First-principles data

We ran r2SCAN meta-GGA on cubic Sr$_{5}$Mg$_{3}$Ge$_{4}$ (P$\bar{4}$3m) and found that its average linear CTE at 300 K is 17.41 ppm/K, its Grüneisen coefficient at a temperature of 300 K is 1.436, its isobaric heat capacity at 300 K is 295.3 J/(mol K) and its third-law entropy at 298.15 K is 472.6 J/(mol K).
When wurtzite germanium carbide (GeC) is calculated with r2SCAN meta-GGA, the average linear CTE at 300 K is 3.261 ppm/K, the Grüneisen coefficient at a temperature of 300 K is 0.814, the isobaric heat capacity at 300 K is 32.72 J/(mol K) and the third-law entropy at 298.15 K is 28.24 J/(mol K).
We ran r2SCAN meta-GGA on cubic La$_{3}$AlO (Pm$\bar{3}$m) and found that its average linear CTE at 300 K is 9.903 ppm/K, its Grüneisen coefficient at a temperature of 300 K is 1.362, its isobaric heat capacity at 300 K is 120.60 J/(mol K) and its third-law entropy at 298.15 K is 188.25 J/(mol K).
When CsCl-type cobalt monoaluminide (CoAl) is calculated with PET-OMAD-S (machine-learned potential), the average linear CTE at 300 K is 9.592 ppm/K, the Grüneisen coefficient at a temperature of 300 K is 1.636, the isobaric heat capacity at 300 K is 43.48 J/(mol K) and the third-law entropy at 298.15 K is 42.36 J/(mol K). Measurements on it find a standard entropy of 54.4 J/(mol K) (cubic, 298 K).